We ran optB88-vdW on tetragonal Ga2Ir2Mg (P4/mbm, no. 127) and found that its unit cell volume is 154.7 Å³ and its number of formula units Z is 2.
When monoclinic HfTl2Br2I4 (C2/m, no. 12) is calculated with DFT (PBEsol), the volume of the unit cell (Z = 2) is 647.2 Å³ and the volume per atom is 35.96 Å³.
When cubic AgAu4Pd (F-43m, no. 216) is calculated with DFT (PBEsol), the unit cell volume (24 atoms) is 429.7 Å³ and the volume per atom is 17.91 Å³.
We ran EAM (force field) on triclinic Pd3NiPt4Fe4 (P1, no. 1) and found that its volume of the unit cell is 158.9 Å³, its number of atoms in the cell is 12 and its volume per atom is 13.24 Å³.
When ScAlN2 (C2/m) is calculated with DFT (PBEsol), the conventional cell volume (24 atoms) is 237.1 Å³.
We ran DFT (r2SCAN) on orthorhombic Cr2HfN (Amm2, no. 38) (remark: doubtful) and found that its unit cell volume is 114.3 Å³ and its number of formula units Z is 2.
When Mo2Y2O7 pyrochlore is calculated with DFT (r2SCAN), the unit-cell volume is 1085 Å³, the number of atoms in the cell is 88 and the volume per atom is 12.33 Å³.
When monoclinic YBaKRbSe3I (P21/m, no. 11) is calculated with DFT (r2SCAN), the unit cell volume (Z = 2) is 562.9 Å³.
When rhombohedral ZnSc2O4 (R3m, no. 160) is calculated with DFT (PBEsol), the cell volume (hexagonal axes) is 255.4 Å³ and the number of atoms in the cell is 21.
We ran r²SCAN+rVV10 on monoclinic PbTlCs2Br6 (P21/c, no. 14) and found that its volume of the conventional unit cell (20 atoms) is 768.8 Å³ and its volume per atom is 38.44 Å³.
When MgMn2Au3 (P4/mmm) is calculated with SevenNet-l3i5 (machine-learned potential) (remark: not the ground state; doubtful: it relaxed to a cell whose proportions differ from the given one's by over 8%), the unit cell volume is 104.1 Å³, the number of atoms in the cell is 6 and the volume per atom is 17.36 Å³.
We ran DFT (r2SCAN) on orthorhombic PbAu2P2 (Cmcm, no. 63) and found that its cell volume is 423.1 Å³, its number of formula units Z is 4 and its volume per atom is 21.15 Å³.
We ran DFT (r2SCAN) on monoclinic TaTmCa2O6 (P21/c, no. 14) and found that its unit cell volume (Z = 2) is 256.4 Å³.
We ran r²SCAN+rVV10 on tetragonal Bi2SnGa2 (I4/mmm, no. 139) and found that its cell volume V is 257.5 Å³ and its number of formula units Z is 2.
When trigonal AmTh2O6 (P-3m1, no. 164) is calculated with DFT (r2SCAN), the unit-cell volume is 127.2 Å³ and the number of formula units Z is 1.
We ran DFT (r2SCAN) on monoclinic Mo8V3 (C2/m, no. 12) and found that its volume of the conventional unit cell (Z = 2) is 328.5 Å³.